Calculated properties

Within r2SCAN, the (001) surface plane of ordered CsBr0.5Cl2.5 in P21/m, #11 is found to have a surface energy of 0.11 J/m².
The (010) surface plane of Ho2ScOsB8 in Pmc21, #26 was studied in r2SCAN, where its surface energy equals 2.41 J/m².
Within r2SCAN, the (105) surface of Nb2Fe in I4/mmm is found to have a surface energy of 2.50 J/m².
Within r2SCAN, the (010) surface plane of orthorhombic LiGaSe2 is found to have a surface energy of 0.41 J/m².
Within r2SCAN, the (111) surface plane of Li2O in Fm-3m, #225 is found to have a surface energy of 0.66 J/m².
The (100) surface plane of MgCdZn4O6 in C2/m, #12 (19.5 Å film) was studied in r2SCAN, where its surface energy equals 1.03 J/m².
Within HSE06, the (001) surface plane of Au2Cu13 in P-1, #2 (11.0 Å film) (remark: doubtful: it includes the strain energy of another functional's geometry) is found to have a surface energy of 1.41 J/m².
The (30-1) surface plane of Cu2MgIn2S5 in C2, #5 was studied in r2SCAN, where its surface energy equals 0.59 J/m².
Within r2SCAN, the (211) surface plane of cubic CaSiO3 perovskite is found to have a surface energy of 0.95 J/m².
The (11-21) surface of V2MoN3 in P-62m was studied in r2SCAN, where its surface energy equals 2.74 J/m².
The (10-12) surface plane of TlIn2I3 in P-3m1, #164 was studied in r2SCAN+rVV10, where its surface energy equals 0.24 J/m².
The (101) surface plane of In4GeTe5 in I4/m, #87 was studied in r2SCAN+rVV10, where its surface energy equals 0.42 J/m².
The (103) surface plane of Ag2HgGeSe4 in I-42m, #121 was studied in r2SCAN, where its surface energy equals 0.30 J/m².
The (100) surface plane of NiPd6Sb in P4/nmm, #129 was studied in r2SCAN, where its surface energy equals 1.51 J/m².
Within r2SCAN, the (10-10) surface plane of Ru3Rh in P63/mmc, #194 is found to have a surface energy of 2.75 J/m².
The (010) surface plane of BeZnGe2As4 in Pc, #7 was studied in r2SCAN, where its surface energy equals 0.95 J/m².
The (110) surface plane of Ca2Cd3Sn6 in Cmcm, #63 was studied in r2SCAN, where its surface energy equals 0.63 J/m².
Within LDA, the (110) surface plane of TiIrO4 in I41md, #109 (6.9 Å film) (remark: doubtful: it includes the strain energy of another functional's geometry) is found to have a surface energy of 1.91 J/m².
Within MACE-MPA-0 (machine-learned potential), the (10-10) surface plane of Cu3Sn in P63/mmc, #194 (9.5 Å film) is found to have a surface energy of 0.73 J/m².
The (10-17) surface plane of Ba2SnSbO6 in R3m, #160 was studied in r2SCAN+rVV10, where its surface energy equals 0.94 J/m².
The (11-20) surface plane of ordered Cd0.25Zn0.75S in R3m, #160 (5.8 Å film) was studied in LDA (remark: doubtful: it includes the strain energy of another functional's geometry), where its surface energy equals 0.58 J/m².
The (101) surface of ZrTi2Sb in P42/mmc was studied in r2SCAN, where its surface energy equals 1.42 J/m².
The (11-20) surface plane of Pb3Sn2Se4Te in R3m, #160 (6.5 Å film) was studied in r2SCAN, where its surface energy equals 0.39 J/m².
Within r2SCAN, the (001) surface plane of TaCo4Ga3 in I4/mmm, #139 (terminated by half a layer of Ga over 2 Co) is found to have a surface energy of 2.33 J/m².